Compound & Symmetry & Functional & Remark & Result \\
\hline
Ba1 Pd9 Sr2 & R-3m, no. 166 & r2SCAN & - & volume of the unit cell (hexagonal axes, Z = 3) 708.8 Å³ \\
Ag3 Li1 O2 & Ibam, no. 72 & PBEsol & - & volume of the unit cell (24 atoms) 327.2 Å³ \\
Ge2 Hg1 Mn1 O12 Te2 & P-3, no. 147 & r2SCAN+U & - & volume of the unit cell (18 atoms) 213.5 Å³ \\
Bi2 Cs4 O5 & P-1, no. 2 & r2SCAN+rVV10 & - & volume of the unit cell 565.0 Å³; number of formula units Z 2 \\
Cl1 H3 Si1 & Cmc2_1, no. 36 & vdW-DF & - & volume of the unit cell 340.2 Å³; number of formula units Z 4 \\
(NH4)2Zn5(HPO3)6·4H2O & P-1 & r2SCAN+rVV10 & - & volume of the unit cell 588.2 Å³; number of atoms in the cell 57; volume per atom 10.32 Å³ \\
Bi1 Li2 Nb1 O6 & R-3, no. 148 & PET-OMat-S (machine-learned potential) & - & volume of the unit cell (hexagonal axes, Z = 3) 351.9 Å³ \\
CsGaI3 & P-3m1 & r2SCAN+rVV10 & - & volume of the unit cell 434.8 Å³; number of atoms in the cell 10; volume per atom 43.48 Å³ \\
SrCu2B2O6 & I4/mcm & PBE & not the ground state & volume of the unit cell 570.7 Å³; number of atoms in the cell 44; volume per atom 12.97 Å³ \\
Cd1 O2 Sn1 & P4mm, no. 99 & rev-vdW-DF2 & - & volume of the unit cell (Z = 1) 69.66 Å³ \\
Ca3EuSn8 & P-3m1 & HISS & - & volume of the unit cell (12 atoms) 371.2 Å³ \\
isoferroplatinum (FePt3) & - & EAM (force field) & not the ground state & volume of the unit cell 55.68 Å³; number of atoms in the cell 4 \\
YSc2N3 & P-3m1 & PBEsol & - & volume of the unit cell 73.32 Å³; number of formula units Z 1; volume per atom 12.22 Å³ \\
zinc-blende InAs & F-43m & PBE+D3(BJ) & - & volume of the unit cell (8 atoms) 228.7 Å³ \\
Cu1 V1 & P4/mmm, no. 123 & PET-OMat-S (machine-learned potential) & - & volume of the unit cell (Z = 1) 25.23 Å³ \\
Ba2 O6 Ru1 Ti1 & P4/mmm, no. 123 & LDA & - & volume of the unit cell (Z = 1) 121.1 Å³; volume per atom 12.11 Å³ \\
Au2 Ge1 Mn1 Se4 & I-42m, no. 121 & PBEsol & - & volume of the unit cell (16 atoms) 388.7 Å³ \\
half-Heusler ZrNiBi & - & r2SCAN+rVV10 & - & volume of the unit cell 240.4 Å³; number of formula units Z 4; volume per atom 20.03 Å³ \\
Sc1 U2 & P6/mmm, no. 191 & r2SCAN & - & volume of the unit cell 62.67 Å³; number of formula units Z 1 \\
K5CuSbAs & R3m & r2SCAN+D3(BJ)+SOC & - & volume of the unit cell (hexagonal axes) 773.3 Å³; number of atoms in the cell 24 \\
C4 Nb1 Ti1 W2 & Pmm2, no. 25 & WC & - & volume of the unit cell 85.67 Å³; number of atoms in the cell 8 \\
Al2HfO5 & C2/c & r2SCAN & - & volume of the unit cell 324.8 Å³; number of formula units Z 4; volume per atom 10.15 Å³ \\
Mo1 Ta4 Ti1 & F-43m, no. 216 & vdW-DF2 & - & volume of the unit cell (24 atoms) 472.7 Å³; volume per atom 19.70 Å³ \\
Rb2LaF5 & Pnma & PBE0 & - & volume of the unit cell (32 atoms) 632.6 Å³ \\
Mn3 Pt5 Zn2 & P4/m, no. 83 & r2SCAN & - & volume of the unit cell 290.0 Å³; number of formula units Z 2 \\
Ge3 La4 Si1 & Cm, no. 8 & PBEsol & - & volume of the unit cell 410.6 Å³; number of formula units Z 2; volume per atom 25.66 Å³ \\
Ba3 C3 Ir1 N3 & P6_3/m, no. 176 & r2SCAN & - & volume of the unit cell (Z = 2) 430.7 Å³; volume per atom 21.53 Å³ \\
Al1 Fe3 & Fm-3m, no. 225 & HSE06 & - & volume of the unit cell (16 atoms) 203.6 Å³; volume per atom 12.73 Å³ \\
Na1 Ni2 O4 & P2/m, no. 10 & r2SCAN+U & - & volume of the unit cell (Z = 2) 139.7 Å³ \\
Cd1 Pb3 Se4 & C2/m, no. 12 & PBEsol & - & volume of the unit cell (Z = 2) 429.1 Å³ \\
C3 V4 & R-3m, no. 166 & PET-OMat-S (machine-learned potential) & - & volume of the unit cell (hexagonal axes, Z = 3) 206.8 Å³; volume per atom 9.850 Å³ \\
Al1 Li2 O4 Rh1 & P2/m, no. 10 & HSE06 & - & volume of the unit cell (8 atoms) 69.37 Å³; volume per atom 8.671 Å³ \\